With SevenNet-l3i5 (machine-learned potential), we obtain for SrEuSi₄ (I4̄m2) a unit cell volume (Z = 2) of 262.8 Å³ and a volume per atom of 21.90 Å³.
With GGA-PBE, we obtain for A15 trimolybdenum silicide (Pm3̄n) a unit cell volume (8 atoms) of 117.9 Å³.
Calculations on VSi₄C₄Sn (Imm2) with GGA-PBE yield a unit cell volume of 265.5 Å³ and a number of atoms in the cell of 20.
With r²SCAN, we obtain for CoCu₆Ga₃ (P4/mmm) a unit cell volume of 121.2 Å³ and a number of formula units Z of 1.
With GGA-PBE, we obtain for ordered Hf₀.₅Zr₀.₅N (P6̄m2) a unit cell volume of 47.66 Å³ and a number of atoms in the cell of 4.
Calculations on SnSi₅C₆ (Pmm2) with GGA-PBEsol yield a unit cell volume of 133.7 Å³, a number of atoms in the cell of 12 and a volume per atom of 11.15 Å³.
Calculations on LaGeBO5 (P31) with HSE yield a unit cell volume of 291.8 Å³ and a number of atoms in the cell of 24.
Calculations on Ta₅NbN₆ (Cm) with PET-MAD-S 1.6 (machine-learned potential) yield a unit cell volume of 275.4 Å³ and a number of atoms in the cell of 24.